Calculated properties

- delta-tantalum nitride: r2SCAN+rVV10 cell volume 84.48 Å³, number of formula units Z 4
- Cu2MnF6 [P-3m1]: DFT-PBE cell volume (Z = 1) 194.6 Å³, volume per atom 21.62 Å³
- Ba9SrTi10O30 [P4]: PBE0 cell volume 639.5 Å³, number of formula units Z 1
- RbAgC2N2 [R-3m]: PET-MAD-S 1.6 (machine-learned potential) cell volume (hexagonal axes, 18 atoms) 485.4 Å³